HSE06+D3 run on ScInO3 in R-3 finished: net moment = 0.00 μB per formula unit
r²SCAN run on ZnTa2N4 in Fd-3m finished: net moment = 0.00 μB per formula unit
PBEsol+SOC run on L12 MnPd3 in Pm-3m, no. 221 (remark: other calculations of this phase find no net moment) finished: net moment = 4.32 μB per formula unit
r²SCAN run on ScHf2Sb in I-4 finished: net moment = 0.00 μB per formula unit
r2SCAN+rVV10 run on Ba3SbF4 in P4/mmm finished: net moment = 0.00 μB per formula unit
r²SCAN run on CaRu2Ge2 in I4/mmm finished: net moment = 0.00 μB per formula unit
r2SCAN+rVV10 run on Nb3TeCl7 in P3m1 finished: net moment = 0.00 μB per formula unit
r²SCAN run on Ge2IrO6 in Cmmm, no. 65 finished: net moment = 0.00 μB per formula unit
r²SCAN run on Mg2Ti3Pd17Au6 in P4/mmm finished: net moment = 0.00 μB per formula unit
GGA-PBEsol run on K3BeF5 in I4/mcm, no. 140 finished: net moment = 0.00 μB per formula unit
r²SCAN run on Fe2Pd3 in Cmcm finished: net moment = 7.5 μB per formula unit
PBE+U run on MnNi4Zn3O8 in C2/m, no. 12 (remark: another spin order may be lower) finished: net moment = 4.99 μB per formula unit
r²SCAN run on TaNiPt in I4mm finished: net moment = 0.00 μB per formula unit
PBEsol+SOC run on Co4AlIn2Ge in Pmmm, no. 47 (remark: another spin order may be lower) finished: net moment = 1.91 μB per formula unit
r²SCAN run on Li3La3Sn2S8 in R3m finished: net moment = 0.00 μB per formula unit
r2SCAN+U+rVV10 run on Ca2Mn3O8 in C2/m, no. 12 (remark: the magnetic order is undecided) finished: net moment = 9.00 μB per formula unit
r²SCAN run on TiV2Si in Ama2, no. 40 finished: net moment = 0.00 μB per formula unit
r²SCAN run on Mg3In in Cmmm, no. 65 finished: net moment = 0.00 μB per formula unit
r²SCAN run on strontium plumbate (SrPbO3) in R3c, no. 161 finished: net moment = 0.00 μB per formula unit
r2SCAN+rVV10 run on BaTi2O5 in C2 finished: net moment = 0.00 μB per formula unit
HSE run on BaRuO4 in I4_1/a, no. 88 (remark: not the ground state) finished: net moment = 2.00 μB per formula unit
HSEsol run on spinel cadmium chromium selenide finished: net moment = 6.00 μB per formula unit
PBE+U run on Ca3PtCrO6 in C2/c, no. 15 (remark: another spin order may be lower) finished: net moment = 4.00 μB per formula unit
r²SCAN run on PbBi6O8(SO4)3 in P-1 finished: net moment = 0.00 μB per formula unit
r²SCAN run on KLiO in P4/nmm finished: net moment = 0.00 μB per formula unit
r²SCAN run on Na2BaMn6O14 in C2, no. 5 (remark: another spin order may be lower) finished: net moment = 17.99 μB per formula unit
r²SCAN run on Ca2LaNbO6 in P2_1, no. 4 finished: net moment = 0.00 μB per formula unit
GGA-PBEsol run on CrPt9Au2 in P4/mmm, no. 123 (remark: doubtful; another spin order may be lower) finished: net moment = 2.66 μB per formula unit
HSEsol run on Th2S3-type Ti2O3 in Pnma finished: net moment = 0.00 μB per formula unit
r²SCAN run on KPrSiS4 in P21 (remark: 4f moments left out) finished: net moment = 0.00 μB per formula unit
r2SCAN+rVV10 run on LaBiPdS5 in Pca2_1, no. 29 finished: net moment = 0.00 μB per formula unit
WC run on TiAg5 in P4/mmm (remark: another spin order may be lower) finished: net moment = 1.11 μB per formula unit